1. chromia (Cr₂O₃) [R-3c]: r²SCAN+U mean Bader atomic volume of chromium 7.7 Å³, mean Bader atomic volume of oxygen 11.1 Å³
2. Lu₇GdO₁₂ [I2₁2₁2₁], at T = 300 K: r2SCAN a-axis lattice thermal conductivity 12 W m⁻¹ K⁻¹, lattice thermal conductivity along [010] 12 W m⁻¹ K⁻¹, lattice thermal conductivity along the c axis 12 W m⁻¹ K⁻¹
3. Nd3Au3Bi4 [I-43d], (110) surface, ending in half a plane of Bi over NdAu, from the bulk band edges: HSE06 (remark: 4f levels left out) surface ionisation energy 4.6 eV
4. Ti₃Ni₂Pt₃Co [Imm2]: MACE-MPA-0 (machine-learned potential) volume per atom 15 A^3/atom
5. wurtzite BeTe [P63mc], Mg on Be's site: DD-RSH-CAM ε(0/-2) − Ev 2.94 eV, Ec − ε(0/-2) 0.22 eV
6. orthorhombic BaTiO₃(010) grown on orthorhombic Sr₂PdO₃(001): r²SCAN+rVV10 ideal work of separation 0.73 J m⁻², minimum atom–atom distance between film and substrate 2.40 Å, interface dipole potential step ΔV 0.92 eV
7. Rh₉FeCr₂ [P4/mmm]: r2SCAN volume per atom 14 A^3/atom
8. molybdenum diselenide (MoSe₂) [R3m], carriers: electrons: PBEsol, with HSE06's band energies (remark: not converged) mobility of electrons along the most favourable axis, calculated with full matrix elements 560 cm²/(V s), ab-plane electron mobility μe for tetragonal, trigonal or hexagonal symmetry 390 cm²/(V s), electron mobility along [001] (tetragonal) or [0001] (trigonal or hexagonal) 560 cm²/(V s), μ(m*_DOS/m0)^(3/2) for electrons 550 cm²/(V s), electron momentum relaxation time 130 fs
9. Y8Ag2Ga [C2/m]: r2SCAN modulus of rigidity (G) 25.8 GPa, modulus of elasticity in tension 66.7 GPa, Poisson's ratio σ 0.29, theoretical density 5.38 g/cc, bulk modulus −V(∂P/∂V) 53.1 GPa, universal anisotropy 0.64
10. MnNBr [Pmmn]: r²SCAN+rVV10 modulus of rigidity (G) 36 GPa, modulus of elasticity in tension 89 GPa
11. Y2Pd2B2CN [P4mm]: r2SCAN shortest B–N distance 1.41 Å, shortest B–C distance 1.47 Å, shortest Pd–B distance 2.25 Å, shortest Y–C distance 2.34 Å, shortest Y–N distance 2.34 Å
12. Mo₅Ge₃ [I4/mcm]: r2SCAN absorptive part ε2 of the interband dielectric function averaged from 800 to 2500 nm 60
13. NiZr₂Si [P2₁/m]: HSE06 theoretical band gap 0.0 eV
14. CrTi₂Si₆ [C222]: PBEsol formation energy per atom -0.6 eV per atom
15. Ta2Se3 [P21/m]: r2SCAN transport spin polarization (negative if minority spins dominate) 0.00 %, lowest intraband plasma frequency over all polarization directions 1.41 eV, ħω_p (largest principal component) 2.77 eV, resistivity–mean free path product 38.7 10⁻¹⁶ Ω m², ρ0λ along the optimal transport axis 22.6 10⁻¹⁶ Ω m², resistivity–mean free path product along the least favorable axis 81.6 10⁻¹⁶ Ω m²
16. amorphous Zr47Hf29Si24 oxynitride with 9% N: r2SCAN (remark: a learned potential made the glass) low-frequency dielectric constant 17.064